First-principles data

Formula  Symmetry  Theory  Result
Sn2GeC  P-4m2  PET-MAD-S 1.6 (machine-learned potential)  volume of the unit cell 87.05 Å³; number of atoms in the cell 4
PdNiSr6Ca2  Amm2  HSE06  volume of the unit cell 870.6 Å³; number of formula units Z 2; volume per atom 43.53 Å³
Ba2P  Fd-3m  PBEsol  volume of the unit cell (Z = 16) 2252 Å³
InGa3P3As  P3m1  AM05  volume of the unit cell 179.6 Å³; number of formula units Z 1